At the r²SCAN level, Y<sub>3</sub>ZnIn<sub>2</sub> [P4/mmm, no. 123] shows a states at the Fermi level of 0.53 per eV per atom.
At the r²SCAN+rVV10 level, Ba<sub>4</sub>As [Cm, no. 8] shows a states at the Fermi level of 0.41 per eV per atom.
At the r²SCAN level, Sc<sub>8</sub>AsSe<sub>4</sub>S<sub>3</sub> [R-3m, no. 166] shows a states at the Fermi level of 0.50 per eV per atom.
According to r²SCAN, Sc<sub>3</sub>Hf<sub>4</sub>Zr [Pmm2, no. 25] has a states at the Fermi level of 0.86 per eV per atom.
According to r²SCAN, ZrTi<sub>2</sub>PdN [P4/mmm, no. 123] has a states at the Fermi level of 0.60 per eV per atom.
According to r²SCAN, MgHf2Ir2 [P4/mbm] has a states at the Fermi level of 0.53 per eV per atom.
At the r²SCAN level, CuAl<sub>2</sub> [Pnma, no. 62] shows a states at the Fermi level of 0.27 per eV per atom.
According to r²SCAN, Ti<sub>5</sub>Pd<sub>4</sub>Zn [Pmmm, no. 47] has a states at the Fermi level of 0.78 per eV per atom.
According to r²SCAN+rVV10, Ta<sub>2</sub>MoS<sub>6</sub> [C2/m, no. 12] has a states at the Fermi level of 0.26 per eV per atom.
At the r²SCAN level, Fe<sub>2</sub>Ge<sub>3</sub> [R-3c, no. 167] shows a states at the Fermi level of 0.70 per eV per atom.
According to r²SCAN, RuPtAl<sub>2</sub> [Fm-3m, no. 225] has a states at the Fermi level of 0.26 per eV per atom.
At the r²SCAN level, ScNbCoRu [P4mm, no. 99] shows a states at the Fermi level of 0.66 per eV per atom.